First-principles data

compound & symmetry & method & remark & direct absorption onset at α = 1 μm⁻¹ [eV] & calculated absorption onset relative to the band gap [eV] & direct absorption onset at α = 10 μm⁻¹ [eV] & direct-transition absorption coefficient α(589 nm) [per μm] & ideal solar cell efficiency η (thickness L = 0.5 μm, direct absorption) [%] \\
\hline
PmGdO$_{2}$I$_{2}$ & P4mm, #99 & r2SCAN+rVV10 shifted to the HSE06 gap & 4f levels left out & 4.64 & 0.09 & 5.30 & 0.00 & 0.0 \\
KMgHBr$_{2}$ & P4/mmm, #123 & r2SCAN shifted to the HSE06 gap & - & 4.21 & 0.33 & 5.83 & 0.00 & 0.0 \\
BiGa$_{2}$Al(BO$_{3}$)$_{4}$ & C2, #5 & r2SCAN shifted to the HSE06 gap & - & 5.57 & 0.16 & 5.72 & 0.00 & 0.0 \\
LiTlPbF6 & P312 & r2SCAN shifted to the HSE06 gap & - & 4.45 & 0.35 & 4.58 & 0.00 & 0.0 \\